Simulation summary

Q: What does r2SCAN give for SmZrF₇ in No. 14 (remark: 4f levels left out)?
A: The energy above hull is 21 meV/atom and the density is 4.37 g/cm³.

Task: estimate the HSE06 result for rhombohedral K₂Sn₂O₃.
Answer: theoretical band gap 1.64 eV

Task: estimate the r²SCAN with spin–orbit coupling result for positive charge carriers (holes) in Ca₃As₂P in No. 189 (remark: The undoped crystal's own electrons and holes change the coefficient by 10 μV/K or more up to 10¹⁹ per cm³ at 300 K, up to 10²⁰ at 600 K and up to 10²⁰ at 900 K, and the second set's often at heavier doping and lower temperature too. Those values, of which some even have their sign reversed, hang on the gap, and on giving electrons and holes the same relaxation time. r2SCAN usually makes a gap too narrow. HSE06 gives these bands a gap of 0.37 eV).
Answer: Seebeck coefficient at 900 K (doping 1e+18 per cm³) -152 μV/K, Seebeck coefficient at 900 K (doping 1e+19 per cm³) -136 μV/K, Seebeck coefficient at 900 K (doping 1e+20 per cm³) 49 μV/K and Seebeck coefficient at 900 K (doping 1e+21 per cm³) 79 μV/K

Task: estimate the PBEsol result for TiVCr2N4 in Pmmm (remark: doubtful).
Answer: volume 8.7 Å³ per atom

Q: What does r2SCAN give for WRu3 in P-6m2?
A: The superconducting gap is 1.3 meV, the gap spread is 29 %, the London penetration depth is 38 nm, the coherence length is 47 nm, the Sommerfeld coefficient with phonon enhancement is 17 mJ/(K² mol of formula units) and the states of both spins at Fermi level is 1.01 per eV per atom.

Q: What does r2SCAN give for Na₂Tl₂PdO₆ in No. 12?
A: The field gradient Vzz (Na) is -1.29 ×10²¹ V/m², the field gradient's asymmetry (Na) is 0.19, the quadrupole coupling size (Na) is 3.24 MHz, the highest NQR line (Na) is 1.63 MHz, the field gradient Vzz (Tl) is 19.6 ×10²¹ V/m² and the field gradient's asymmetry (Tl) is 0.19.

Q: What does SevenNet-0 (machine-learned potential) give for Cu₅Ge in No. 155?
A: The lowest optical phonon at the zone centre (negative if imaginary) is 78.45 cm⁻¹.

Task: estimate the r2SCAN result for dihafnium nitride (Hf₂N) in No. 58.
Answer: states at the Fermi level 0.38 per eV per atom

Q: What does MACE-MPA-0 (machine-learned potential) give for PtNi2Ga in I-4m2?
A: The lowest optical phonon at the zone centre (negative if imaginary) is 113.3 cm⁻¹.

Q: What does r²SCAN with independent particles and HSE06's gap, where absorption reaches 1 per μm give for Rb₅GeO₃(NH)(NH₂) in No. 2 (gap: HSE06, wavelength: 589, thickness: 500) (remark: 0.52 eV above the gap)?
A: The photon energy at which absorption reaches 1 per μm is 3.51 eV.

Q: What does r²SCAN+rVV10 give for YBiS3 in P21/m (at 300 K)?
A: The median speed (heat carriers along the worst direction) is 1.1 km/s and the median lifetime (heat carriers along the worst direction) is 57 ps.

Task: estimate the r²SCAN+D3(BJ) result for TiPt₂SSe₅ in No. 8.
Answer: formation energy -0.73 eV per atom